Calculated properties

Task: estimate the r²SCAN+rVV10 result for Cd2ZnSe3(0 1 0) surface [No. 44] (terminated by CdSe over ZnSe).
Answer: mean of the two principal surface stresses (tension positive) 0.2 N/m

Q: What does DFT-r2SCAN give for ScPtCu [No. 63]?
A: The average Bader charge of Sc is 1.66 e, the average Bader charge of Pt is -1.53 e and the average Bader charge of Cu is -0.13 e.

Task: estimate the DFT-PBEsol result for a neutral arsenic-on-copper antisite defect in CaCuAs [No. 109] (30-atom cell).
Answer: electronic DOS in a window of about ±0.4 eV centered on the Fermi energy 0.270 states/eV per atom

Q: What does DFT-r2SCAN give for CeRh3 [Pm-3m]?
A: The temperature coefficient of resistance (TCR) at room temperature is 0.35 % per K, the resistivity ρ at T = 77 K is 2.3 μΩ cm, the lowest 8 nm nanowire resistivity among the three axes at room temperature is 20 μΩ cm, the current-weighted MFP at room temperature is 6.6 nm, the Drude scattering time τ at room temperature is 12 fs and the Wiedemann–Franz electronic thermal conductivity at room temperature is 55 W/m-K.

Task: estimate the DFT-r2SCAN result for YAgSn [No. 186].
Answer: average Bader charge of Y 1.66 e, average Bader charge of Ag -0.80 e and average Bader charge of Sn -0.85 e

Task: estimate the PET-OMat-S (machine-learned potential) result for InHgBi2As2 [Pm] (on the lattice of CdHgBi2As2) (remark: without LO-TO splitting).
Answer: highest optical phonon frequency at Γ 148 cm^-1

Task: estimate the r²SCAN+rVV10 result for Ca2Cd2Sb3 [No. 12].
Answer: calculated E_gap 0.53 eV

Q: What does r²SCAN+rVV10 give for In2SbTe2 [No. 12]?
A: The calculated E_gap is 0.39 eV.